DFT results

rhombohedral HfO3Sr [R-3], at 300 K by r²SCAN => median mean free path of heat carriers 75 nm, median group velocity vg of the heat carriers 2.8 km/s, median τ of heat-carrying phonons 21 ps
monoclinic Mg3O8Ta2 [C2/c] by r²SCAN => electron density-of-states effective mass 12 m_e, CB effective density of states at room temperature 1e+21 per cm³, energy offset of the second conduction band from the first 0.00 eV, mh* 4.7 m_e, mh* (DOS) 7.0 m_e, effective valence band density of states (300 K) 4.6e+20 per cm³
cubic AsTe [Fm-3m], (111) surface plane, half a layer of As termination above Te by r2SCAN+rVV10 => perpendicular relaxation of the outermost arsenic atoms away from the slab's central plane -0.28 Å
α-quartz O2Si [P3221], (F_O + B_Si) complex by HSE (remark: shallow levels aren't counted) => highest charge state in which the defect is stable 0 e
orthorhombic CaFeO3 [Pnma] by r2SCAN+U => heat of formation -2.23 eV per atom
cubic PdSi64 [P-43m] by r²SCAN => highest principal lattice thermal conductivity (LTC) at room temperature from an r2SCAN phonon BTE calculation 7.67 W m⁻¹ K⁻¹
monoclinic NbS3 [P21/m] by r2SCAN+rVV10 => unscreened plasma energy of the conduction electrons 4.88 eV, smallest principal Drude plasma energy ħω_p 1.62 eV, lowest plasmon energy ħω_pl 8.74 eV, solar absorptivity of the opaque material 57 %, spectral width of the indefinite-permittivity range 1.38 eV
monoclinic Cl3INa [C2/m] by r2SCAN+rVV10 => average electron effective mass 1.40 m_e
cubic CoO [Fm-3m], gap: G0W0, wavelength: 193, period: 100, width: 30, height: 150 by r2SCAN with the gap of VASP's G0W0@r2SCAN, with independent particles => index of refraction of the film at 193 nm 1.32, film k at 193 nm 0.99
orthorhombic CsCuF6Sr [Imma] by r²SCAN => computed minimum direct energy gap 1.44 eV
SiTe [Cmc21], at 600 K by r2SCAN+rVV10 => lattice thermal conductivity (κl) along [100] 6.1 W m⁻¹ K⁻¹, lattice thermal conductivity κl in the b direction 0.76 W m⁻¹ K⁻¹, lattice thermal conductivity along the c axis 6.3 W m⁻¹ K⁻¹
monoclinic CuInP2Sr [C2/m] by r²SCAN => bulk modulus B0 45 GPa
triclinic AgCd8Te12Zn3 [P1] by r²SCAN => crystallographic density Dx 5.72 g/cm^3, energy above the convex hull of competing phases 28 meV/atom, E_coh per atom 2.29 eV per atom, total DOS at the Fermi energy 0.31 per eV per atom
Ca3Mg4Sn4 [Immm] by r²SCAN => Drude plasma frequency 1.56 eV, RMS Fermi velocity 4.30 ×10⁵ m/s, ρ·λ 92.3 ×10⁻¹⁶ Ω m², minimum plasma frequency 0.87 eV, max. plasma freq. 1.83 eV, product of bulk resistivity and mean free path (ρ0λ) along the optimal axis 69.1 ×10⁻¹⁶ Ω m²
pyrochlore La2O7Zr2, Ce_La defect by r2SCAN with HSE06 band edges => (+/0) charge transition level above the VBM 2.82 eV, (+/0) charge transition level below the CBM 2.78 eV, (0/2-) charge transition level above the VBM 4.64 eV, (0/2-) charge transition level below the CBM 0.96 eV, (2-/3-) charge transition level above the VBM 4.95 eV, (2-/3-) charge transition level below the CBM 0.66 eV
orthorhombic HfNiS5Sr2 [Cmc21] by r²SCAN => Hf quadrupolar coupling constant CQ (absolute value) 1641 MHz, highest ν_NQR(Hf) 342 MHz
rhombohedral C3OS4Y8 [R-3m] by r²SCAN => Drude plasma frequency 3.82 eV, RMS Fermi velocity 7.12 ×10⁵ m/s, ρ·λ 24.2 ×10⁻¹⁶ Ω m², minimum plasma frequency 3.72 eV, max. plasma freq. 3.87 eV, product of bulk resistivity and mean free path (ρ0λ) along the optimal axis 23.9 ×10⁻¹⁶ Ω m²
rhombohedral ClCsF6 [R-3m] by r²SCAN => Pugh's ratio B/G 2.34, longitudinal elastic wave velocity (vl) 2.51 km/s, transverse elastic wave velocity vt 1.31 km/s, vm 1.47 km/s, Debye temperature θD 167 K, theoretical minimum κL 0.42 W m⁻¹ K⁻¹
B19 TiAu [Pmma], (100) surface, ending in TiAu over TiAu by r²SCAN => μ_loc (topmost Ti atoms) 1.13 Bohr magnetons
tetragonal CdMgTe2 [P-4m2], self-localized hole by r2SCAN+rVV10 (remark: no self-trapped carrier was found) => trapping energy 0.00 eV
Y4SbS2 [Cmcm] by r²SCAN => Im ε_inter at ħω = 3 eV 6.3, Im ε_inter at ħω = 5 eV 6.6
monoclinic HfNi4P4Zr2 [Pm] by r²SCAN => ε′(633 nm) 7.1, ε″(633 nm) 19
Rb3CoAg2H9 [R-3m] by HSE => computed electronic band gap 0.00 eV
CaVZnF6 [P312] by r²SCAN => highest spin moment of any atom 2.430 Bohr magnetons